Simulation summary

When Ca2VO4Cl (space group Pbcm) is calculated with r2SCAN meta-GGA, the distance to the convex hull is 0.0 meV atom⁻¹, the cohesion energy is 5.77 eV/atom and the ρ_calc is 3.09 g/cm^3. Experimentally, it has a density of 3.07 g/cm³ (spodiosite type, orthorhombic, X-ray). We ran r2SCAN+rVV10 on Rb2SrCeS4 (space group P2/m) and found that its distance to the convex hull is 8 meV atom⁻¹, its cohesion energy is 4.51 eV/atom and its ρ_calc is 3.72 g/cm^3. We ran r2SCAN meta-GGA on Na5AlS4 (space group P21/m) and found that its distance to the convex hull is 9 meV atom⁻¹, its cohesion energy is 3.44 eV/atom and its ρ_calc is 2.03 g/cm^3. We ran r2SCAN+U on CsLiNpBr6 (space group P-31c, No. 163) and found that its distance to the convex hull is 30 meV atom⁻¹ and its ρ_calc is 3.91 g/cm^3. We ran r2SCAN+rVV10 on LaSe2F (space group Pm) and found that its distance to the convex hull is 114 meV atom⁻¹, its cohesion energy is 5.06 eV/atom and its ρ_calc is 5.23 g/cm^3. When PbInS2Br (space group P2_1/m, No. 11) is calculated with r2SCAN+rVV10, the distance to the convex hull is 87 meV atom⁻¹, the cohesion energy is 3.44 eV/atom, the ρ_calc is 5.49 g/cm^3 and the formation enthalpy with spin-orbit coupling is -0.722 eV/atom. We ran r2SCAN meta-GGA on RbLiPuO3 (space group P2_1/m, No. 11) and found that its distance to the convex hull is 19 meV atom⁻¹, its cohesion energy is 4.97 eV/atom, its ρ_calc is 6.31 g/cm^3 and its formation enthalpy with spin-orbit coupling is -2.644 eV/atom. When RbTl2NpF8 (space group I-4m2) is calculated with r2SCAN meta-GGA, the distance to the convex hull is 40 meV atom⁻¹, the cohesion energy is 4.36 eV/atom, the ρ_calc is 6.45 g/cm^3 and the formation enthalpy with spin-orbit coupling is -2.978 eV/atom.